First-principles data

When PdRh2Pt (No. 119) is calculated with r²SCAN, the DOS near E_F (about ±0.2 eV) is 1.598 states/eV per atom, the mean Fermi speed is 3.302 10⁵ m/s, the direction-averaged Drude plasma frequency is 6.623 eV, the basal-plane Drude plasma energy ħω_p is 7.175 eV, the ħω_p,c is 5.351 eV and the ρ × λ (directional average) is 4.984 10⁻¹⁶ Ω m².
We ran optB88-vdW on ZrIrCu (No. 63) (at 20 GPa) and found that its DOS near E_F (about ±0.2 eV) is 0.522 states/eV per atom.